First-principles data

PBEsol gives SbGaCl6 (space group R-3) a lowest optical-branch frequency at the BZ center (negative for an imaginary mode) of 68.93 cm^-1, a relative permittivity ε_r (electronic contribution, averaged over directions) of 5.182, a directionally averaged long-wavelength refractive index of 2.276 and a linear birefringence (e-ray index minus o-ray index) of 0.073.
r²SCAN gives orthorhombic InGa3PSb2As (space group Pmm2) (-3% uniaxial strain parallel to [001]) a lowest optical-branch frequency at the BZ center (negative for an imaginary mode) of 57.87 cm^-1.
r²SCAN predicts that HfGe2 (space group Fddd) (on the lattice of TiGe2) has a lowest optical-branch frequency at the BZ center (negative for an imaginary mode) of 115.7 cm^-1.
HSE06+D3(BJ) predicts that Au2P2Se3O (space group Cm) has a lowest optical-branch frequency at the BZ center (negative for an imaginary mode) of 51.32 cm^-1.
PBEsol predicts that CsLiOsO4 (space group I-4) has a lowest optical-branch frequency at the BZ center (negative for an imaginary mode) of 65.53 cm^-1.
r²SCAN predicts that cubic Sc3InN4 (space group Pm-3m) (pressure: 1.5 GPa) has a lowest optical-branch frequency at the BZ center (negative for an imaginary mode) of 166.3 cm^-1, an average lattice thermal conductivity at 300 K of 21.77 W/(m·K) and a Tr(κ_L)/3 at 300 K with zero isotopic mass variance of 21.80 W/(m·K).
r²SCAN gives monoclinic Cu2CdGeSeTe3 (space group Cm) a lowest optical-branch frequency at the BZ center (negative for an imaginary mode) of 44.81 cm^-1.
HSE06 predicts that rhombohedral Pt2NiCuAl2 (space group R3m) has a lowest optical-branch frequency at the BZ center (negative for an imaginary mode) of 70.73 cm^-1.
HSE06 gives orthorhombic V2NiSi2 (space group Immm) (at the lattice parameters of Nb2NiSi2) a lowest optical-branch frequency at the BZ center (negative for an imaginary mode) of 14.49 cm^-1.
PET-OMat-S+D3(BJ) (machine-learned potential) gives 3R-CuGaO2 (biaxial ε_∥ = +0.5%, (10-10) plane) a lowest optical-branch frequency at the BZ center (negative for an imaginary mode) of 123.7 cm^-1.
r²SCAN+D3(BJ) predicts that rhombohedral Li2ReCl6 (space group R-3) has a lowest optical-branch frequency at the BZ center (negative for an imaginary mode) of 96.64 cm^-1.
PBEsol gives β-BaHfP2O8 (biaxial ε_∥ = +1.5%, (0001) plane) a lowest optical-branch frequency at the BZ center (negative for an imaginary mode) of 18.06 cm^-1, a relative permittivity ε_r (electronic contribution, averaged over directions) of 3.075, a directionally averaged long-wavelength refractive index of 1.753 and a linear birefringence (e-ray index minus o-ray index) of -0.019.
rVV10 gives orthorhombic F (space group Fmmm) (pressure: 3 GPa) a lowest optical-branch frequency at the BZ center (negative for an imaginary mode) of -69.46 cm^-1.
PBEsol gives cubic Ti3IrN (space group Pm-3m) a lowest optical-branch frequency at the BZ center (negative for an imaginary mode) of 77.07 cm^-1.
PBEsol gives orthorhombic MgLiVO4 (space group Cmcm) a lowest optical-branch frequency at the BZ center (negative for an imaginary mode) of 110.2 cm^-1.
r²SCAN gives La6InAgZn4 (space group I4/mmm) (-2.4% uniaxial strain along [001]) a lowest optical-branch frequency at the BZ center (negative for an imaginary mode) of 25.20 cm^-1.
PBEsol predicts that Cs2CaI4 (space group I4/mmm) has a lowest optical-branch frequency at the BZ center (negative for an imaginary mode) of 13.28 cm^-1, a relative permittivity ε_r (electronic contribution, averaged over directions) of 3.250, a directionally averaged long-wavelength refractive index of 1.803 and a linear birefringence (e-ray index minus o-ray index) of -0.011.
PET-OMAD-S (machine-learned potential) predicts that cubic Cu3AsS4 (space group P-43m) has a lowest optical-branch frequency at the BZ center (negative for an imaginary mode) of 73.63 cm^-1.
PBEsol predicts that rhombohedral Ga3VO7 (space group R3m) has a lowest optical-branch frequency at the BZ center (negative for an imaginary mode) of 34.41 cm^-1, a relative permittivity ε_r (electronic contribution, averaged over directions) of 4.210, a directionally averaged long-wavelength refractive index of 2.052 and a linear birefringence (e-ray index minus o-ray index) of 0.002.
SevenNet-l3i5 (machine-learned potential) gives MgAu5P (space group P4/mmm) a lowest optical-branch frequency at the BZ center (negative for an imaginary mode) of -56.12 cm^-1.
PBEsol+D3(BJ) gives tetragonal Be2CuGaSe4 (space group I-42m) a lowest optical-branch frequency at the BZ center (negative for an imaginary mode) of 90.46 cm^-1.
PBEsol gives ZnGa6SiN8 (space group P-42m) a lowest optical-branch frequency at the BZ center (negative for an imaginary mode) of 141.6 cm^-1, a relative permittivity ε_r (electronic contribution, averaged over directions) of 5.921, an average lattice thermal conductivity at 300 K of 66.90 W/(m·K), a 300 K lattice thermal conductivity (LTC) transverse to the c axis of 67.47 W/(m·K), a c-axis component of the lattice thermal conductivity tensor at 300 K of 65.76 W/(m·K) and a Tr(κ_L)/3 at 300 K with zero isotopic mass variance of 70.82 W/(m·K).
HSE06 predicts that trigonal TiTaGaC (space group P-3m1) (biaxial ε_∥ = +1.5%, (0001) plane) has a lowest optical-branch frequency at the BZ center (negative for an imaginary mode) of 79.16 cm^-1.
r²SCAN predicts that monoclinic Rb2SeBr4I2 (space group C2/m) has a lowest optical-branch frequency at the BZ center (negative for an imaginary mode) of 18.72 cm^-1, a relative permittivity ε_r (electronic contribution, averaged over directions) of 4.622 and a directionally averaged long-wavelength refractive index of 2.150.